MgCrO₄ (magnesium chromate) [Cmcm]
functional: r2SCAN+rVV10
D_calc: 3.28 g cm⁻³
energy relative to competing phases: -100 meV atom⁻¹
cohesive energy E_c: 5.14 eV/atom

Ac₂Mn₃O₉ [I23]
functional: DFT-r2SCAN
D_calc: 6.95 g cm⁻³
energy relative to competing phases: -11 meV atom⁻¹
cohesive energy E_c: 5.71 eV/atom

Sr₂CuMn₃P₄ [P-4m2]
functional: DFT-r2SCAN
D_calc: 4.616 g cm⁻³
mean nearest-neighbour (NN) spacing: 2.641 Å
cell length a: 4.438 Å
c-axis length: 9.633 Å
Mn-site bond distance averaged over the first neighbor shell: 2.484 Å

W₂CuAl₅ [P-4m2]
functional: DFT-r2SCAN
D_calc: 8.15 g cm⁻³
energy relative to competing phases: 1 meV atom⁻¹
total density of states (TDOS) at E_F: 0.09 per eV per atom

Ba₄Mg₃Li [P4/mmm]
functional: DFT-r2SCAN
D_calc: 3.067 g cm⁻³
mean nearest-neighbour (NN) spacing: 3.799 Å
cell length a: 4.409 Å
c-axis length: 17.52 Å
average distance from the Li site to its 8 nearest neighbors: 3.861 Å

TaTiWMo [F-43m]
functional: DFT-r2SCAN
D_calc: 12.97 g cm⁻³
mean nearest-neighbour (NN) spacing: 2.765 Å
cell length a: 6.386 Å
average distance from the Ti site to its 8 nearest neighbors: 2.765 Å

amorphous Co71B16Nb13
functional: DFT-r2SCAN
remark: a learned potential made the glass
material density: 8.522 g cm⁻³
formation energy per atom: 0.000 eV/atom

Rb2TeO4 [C2/m]
functional: DFT-r2SCAN
D_calc: 4.11 g cm⁻³
energy relative to competing phases: -38 meV atom⁻¹
cohesive energy E_c: 3.68 eV/atom